First-principles data

GaN/In0.375Al0.625N on ZnO(10−10) | HSE06 + spin-orbit coupling | calculated first layer's gap 3.047 eV | calculated second layer's gap 2.913 eV